DFT results

Ba3Ga3As5 [R-3c, rhombohedral] by r2SCAN+rVV10 -> As 4s-band center vs. VBM (occupied states) -10.03 eV, As 4p orbital occupancy per atom 4.2, As 4p-band center vs. VBM (occupied states) -2.07 eV
Rb4ScNp3Te8 [R-3m, rhombohedral] by r2SCAN+rVV10 -> Np 5f-band center vs. VBM (occupied states) -0.62 eV, Te 5s orbital occupancy per atom 1.7, Te 5s-band center vs. VBM (occupied states) -10.57 eV, Te 5p orbital occupancy per atom 4.7, Te 5p-band center vs. VBM (occupied states) -2.22 eV